Simulation summary

NbCoNiGa (F-43m) by r²SCAN → R(450 nm) 51 %, R(550 nm) 47 %, R(633 nm) 46 %, R(650 nm) 47 %